DFT results

Formula & Symmetry & System & Method & Cutoff frequency for 50% of the phonon heat transport in 100 nm grains [1/cm] & Cutoff frequency for 90% of the phonon heat transport in 100 nm grains [1/cm] \\
\hline
Ba3YInS6 & R-3c, #167 & for T = 600 K & r2SCAN+rVV10 & 46 & 165 \\
LiLa(CO3)2 & C2/c, #15 & for T = 300 K & r²SCAN & 64 & 199 \\
ZnInPS & R3m, #160 & for T = 300 K & r²SCAN & 61 & 104 \\
BeCdSn2P4 & I-4, #82 & for T = 300 K & r²SCAN & 63 & 117 \\
CaPtIrO6 & P-31c, #163 & for T = 300 K & r²SCAN & 97 & 178 \\
KMgSb & P4/nmm, #129 & for T = 600 K & r2SCAN+rVV10 & 57 & 115 \\
CdO & P3m1 & at 300 K & r²SCAN & 66 & 155 \\
HoAsSe & Pnma & at 600 K & r²SCAN & 83 & 148 \\